Simulation summary

Q: What does r²SCAN+rVV10 give for CuHgZnAlTe4 in Pc, no. 7?
A: The net magnetization is 0.00 Bohr magnetons per atom.

Q: What does r²SCAN+U give for Rb2PuO4 in I4/mmm, no. 139?
A: The net magnetization is 0.00 Bohr magnetons per atom.

Task: estimate the r²SCAN result for Na2P in C2/m, no. 12.
Answer: net magnetization 0.00 Bohr magnetons per atom

Task: estimate the BLYP result for MoFe2Pt3 in P4/mmm (-0.8% biaxial strain in the (001) plane).
Answer: net magnetization 1.07 Bohr magnetons per atom

Task: estimate the r²SCAN result for Ag3OsCl2F6 in C2/m, no. 12.
Answer: net magnetization 0.00 Bohr magnetons per atom

Q: What does r²SCAN give for FeV2S4 in C2/m, no. 12?
A: The net magnetization is 0.00 Bohr magnetons per atom.

Q: What does vdW-DF-C09 give for CrAu4 in C2/m, no. 12?
A: The net magnetization is 0.00 Bohr magnetons per atom.

Task: estimate the r²SCAN result for Eu2GeOsO8 in C2, no. 5.
Answer: net magnetization 1.17 Bohr magnetons per atom

Q: What does r²SCAN+U give for NiV2Te2O10 in P-1, no. 2?
A: The net magnetization is 0.00 Bohr magnetons per atom.

Task: estimate the r²SCAN result for Pb3Cu8O16 in P-4, no. 81.
Answer: net magnetization 0.00 Bohr magnetons per atom

Task: estimate the r²SCAN+rVV10 result for CsAgZn12Al2 in P321, no. 150.
Answer: net magnetization 0.00 Bohr magnetons per atom

Q: What does r²SCAN+U give for NiP2TeO9 in Pnma?
A: The net magnetization is 0.00 Bohr magnetons per atom.

Task: estimate the HSE result for Cr2S3 in R-3c.
Answer: net magnetization 0.00 Bohr magnetons per atom

Q: What does r²SCAN give for double perovskite barium holmium niobate (remark: 4f moments left out)?
A: The net magnetization is 0.00 Bohr magnetons per atom.

Task: estimate the r²SCAN+U result for Li2MnBr4 in Cmmm.
Answer: net magnetization 0.00 Bohr magnetons per atom

Q: What does r²SCAN give for Sm2Os3Zn in P63/mmc (remark: 4f moments left out)?
A: The net magnetization is 0.00 Bohr magnetons per atom.

Task: estimate the r²SCAN result for RbBa4Zr4N8F in P4/nmm, no. 129.
Answer: net magnetization 0.00 Bohr magnetons per atom

Q: What does r²SCAN give for CePa2Pu3P6 in C2/m?
A: The net magnetization is 1.29 Bohr magnetons per atom.

Task: estimate the r²SCAN+rVV10 result for CsRb2K2P4 in C2/m.
Answer: net magnetization 0.00 Bohr magnetons per atom

Q: What does HSE give for wolframite-type nickel tungstate (uniaxially strained by +1.5% along [010])?
A: The net magnetization is 0.33 Bohr magnetons per atom.

Q: What does r²SCAN give for V4GaC2Sb in P-6m2, no. 187?
A: The net magnetization is 0.12 Bohr magnetons per atom.

Q: What does r²SCAN give for Ba8La in I4/mmm, no. 139?
A: The net magnetization is 0.13 Bohr magnetons per atom.

Task: estimate the r²SCAN result for NbMnPtAl in F-43m.
Answer: net magnetization 0.67 Bohr magnetons per atom

Q: What does r²SCAN give for Ag16Mg7SnGe8O32 in I-4, no. 82?
A: The net magnetization is 0.00 Bohr magnetons per atom.